{"compound": "Cd2SnSiP4", "space_group": "I-4", "system": "absolute temperature 600 K", "method": "DFT (r2SCAN)", "median free path (heat carriers) [nm]": 170, "median speed (heat carriers) [km/s]": 2.6, "median lifetime (heat carriers) [ps]": 54}
{"compound": "Hg2PuF4", "space_group": "C2/m", "method": "r2SCAN+U", "states at the Fermi level per eV per atom of its element (Hg 5d)": 0.006, "states at the Fermi level per eV per atom of its element (Pu 6d)": 0.007, "states at the Fermi level per eV per atom of its element (Pu 5f)": 3.88, "states at the Fermi level per eV per atom of its element (F 2p)": 0.035}
{"compound": "kesterite Ag2ZnGeSe4", "system": "missing selenium atom (V(Se)), under the most favorable growth conditions for the defect", "method": "r2SCAN with HSE06 band edges", "remark": "further charges may be stable", "formation energy with Fermi level in mid gap [eV]": 1.54}
{"compound": "NaLiNbCl6", "space_group": "P-31c", "method": "r2SCAN+rVV10", "effective density of valence states at 300 K [per cm³]": 1.1e+20, "distance to the next valence band of its spin [eV]": 0.00, "distance to the valence top of the other spin [eV]": 2.49}
{"compound": "CoGa2TeO6", "space_group": "C2/c", "method": "r2SCAN+U", "energy above hull [meV/atom]": 59, "density [g/cm³]": 5.81, "formation energy with spin-orbit coupling [eV/atom]": -1.661}
{"compound": "NaCu4O(PO4)2Cl", "space_group": "P21/c", "method": "DFT (r2SCAN)", "energy above hull [meV/atom]": 0.0, "cohesive energy [eV/atom]": 4.57, "density [g/cm³]": 4.11}
{"compound": "Ba4BiSbO", "space_group": "I4mm", "method": "r2SCAN+rVV10", "elastic constant (C11) [GPa]": 67.7, "elastic constant (C12) [GPa]": 22.9, "elastic constant (C13) [GPa]": 20.6, "elastic constant (C33) [GPa]": 54.8, "elastic constant (C44) [GPa]": 17.6, "elastic constant (C66) [GPa]": 26.7}
{"compound": "tetragonal MgF2 (100) grown on cubic KCl (110), coincidence cell 3", "method": "r2SCAN+rVV10 with HSE06 band edges", "valence offset (film less substrate) [eV]": -2.86, "conduction offset (film less substrate) [eV]": 0.182}
{"compound": "Hf2AgZn16", "space_group": "R3m", "method": "DFT (r2SCAN)", "mean Bader charge (Hf) [e]": 1.48, "mean Bader charge (Ag) [e]": -0.50, "mean Bader charge (Zn) [e]": -0.15}
{"compound": "Ca3Cr2Ti3O12", "space_group": "Ia-3d", "method": "r2SCAN+U", "energy above hull [meV/atom]": 21, "density [g/cm³]": 3.85}
{"compound": "Nd2Ni2Ga", "space_group": "Immm", "method": "DFT (r2SCAN)", "net magnetic moment [μB per atom]": 1.3}
{"compound": "PdPtCu", "space_group": "I4mm", "method": "DFT (r2SCAN)", "field gradient Vzz (Pd) [×10²¹ V/m²]": -0.43, "field gradient's asymmetry (Pd)": 0.00, "quadrupole coupling size (Pd) [MHz]": 6.83, "highest NQR line (Pd) [MHz]": 2.05, "field gradient Vzz (Cu) [×10²¹ V/m²]": -0.77, "field gradient's asymmetry (Cu)": 0.00}
{"compound": "Ba4BiSbO8", "space_group": "Cmmm", "method": "DFT (r2SCAN)", "formation energy [eV per atom]": -2.4}
{"compound": "In2O3", "space_group": "C2/m", "system": "+1.5% uniaxial strain along [100]", "method": "hybrid DFT (HSE06)", "longest distance from In to its first shell of neighbours [Å]": 2.534, "mean transverse strain [%]": -0.520}
{"compound": "SrGd3YSi3O13", "space_group": "P63", "method": "hybrid DFT (HSE06)", "theoretical least direct gap [eV]": 6.44}
{"compound": "MnFe2AuN", "space_group": "P4/mmm", "method": "DFT (r2SCAN)", "site moments (Mn) [μB]": 3.26, "site moments (Fe) [μB]": 2.57, "site moments (Au) [μB]": 0.10}
{"compound": "Nb3Te0.25Rh0.75", "space_group": "Pm-3n", "system": "disordered solid solution", "method": "DFT (r2SCAN)", "volume [Å³ per atom]": 17}
{"compound": "FeIr4", "space_group": "R-3m", "method": "DFT (PBEsol)", "density of states within about 0.2 eV of the Fermi level [states/eV per atom]": 1.010, "spin polarisation near the Fermi level [%]": -3.60, "shear modulus (Hill average) [GPa]": 206.5, "Young's modulus (Hill average) [GPa]": 513.3, "elastic constant C11 [GPa]": 656.7, "elastic constant C12 [GPa]": 197.3}
{"compound": "La2Pd3Si", "space_group": "Pmm2", "method": "DFT (r2SCAN)", "reflectance (450 nm) [%]": 47, "reflectance (550 nm) [%]": 48, "reflectance (633 nm) [%]": 56, "reflectance (650 nm) [%]": 57}
{"compound": "LiSi2N3", "space_group": "Cmc21", "system": "silicon interstitial (Si(i))", "method": "r2SCAN with HSE06 band edges", "zero phonon line (electron capture at charge +2) [eV]": 3.45, "relaxation energy (electron capture at charge +2) [eV]": 1.76, "mean phonon energy (electron capture at charge +2) [meV]": 53, "lower bound on the Huang Rhys factor (electron capture at charge +2)": 33.4, "classical barrier to nonradiative capture (electron capture at charge +2) [eV]": 0.41, "emission peak if radiative (electron capture at charge +2) [eV]": 1.69}
{"compound": "Cs4TlI4Cl", "space_group": "I4", "system": "+1.6% uniaxial strain along [100], other dimensions held", "method": "DFT (r2SCAN)", "energy relative to the unstrained cell [meV/atom]": 0.931, "uniaxial stress, positive in tension [GPa]": 0.338}
{"compound": "CeSbN", "space_group": "P4/nmm", "method": "DFT (r2SCAN)", "interband ε2 (3 eV)": 8.8, "interband ε2 (5 eV)": 6.8}
{"compound": "ZrTiC2", "space_group": "P4/mmm", "method": "DFT (PBEsol)", "resistivity at 300 K [μΩ cm]": 21}
{"compound": "Zr2AlN MAX phase", "method": "DFT (r2SCAN)", "elastic constant (C11) [GPa]": 284, "elastic constant (C12) [GPa]": 78.6, "elastic constant (C13) [GPa]": 92.6, "elastic constant (C33) [GPa]": 260, "elastic constant (C44) [GPa]": 116}